First-principles data

With AFQMC on the volume (with the RPA's size correction), we obtain for GaZn₂CuTe₄ [I4̄2m] an AFQMC equilibrium volume of 27.70 Å3/atom, an auxiliary-field quantum Monte Carlo correction to the volume of -0.8 % and an auxiliary-field QMC bulk modulus B of 54 GPa.